1. ZnGa2Se2S2 [C2]: r²SCAN calculated electronic band gap 2.33 eV
2. (100) KNa2VO4 surface [#121], d_slab = 8.6 Å: HSE03 calculated electronic band gap 4.59 eV
3. Ti3GaN [#221]: r²SCAN calculated electronic band gap 0.00 eV
4. Ba2BiAmO6 [#12]: r²SCAN calculated electronic band gap 0.97 eV
5. AlGa3N3As [#8]: HSE06 calculated electronic band gap 0.00 eV
6. Rb2AgCl3 [#62]: HSE06 calculated electronic band gap 4.51 eV
7. La2Ag2ZnCd [#164]: HSE06 calculated electronic band gap 0.00 eV
8. BaPdSi [#198]: r²SCAN calculated electronic band gap 0.00 eV
9. Sr3Co2NbO9 [#5]: r²SCAN+U calculated electronic band gap 0.44 eV
10. CaZnSn [F-43m], (110) surface, 11.7 Å film: sX-LDA calculated electronic band gap 0.00 eV
11. KLuTe2 [R-3m]: HSE06 calculated electronic band gap 2.00 eV
12. LT-TiPtGe, uniaxially strained by -0.75% along [110]: HSE06 calculated electronic band gap 1.61 eV
13. Ra2NpAmO6 [#225]: HSE06 calculated electronic band gap 2.46 eV
14. Na2DyBiSe4 [#10]: HSE06 (remark: 4f levels left out) calculated electronic band gap 2.29 eV
15. ZrNb3O6 [#148]: EV93 calculated electronic band gap 1.12 eV
16. InAsO4·H2O [#2]: HSE06 calculated electronic band gap 4.35 eV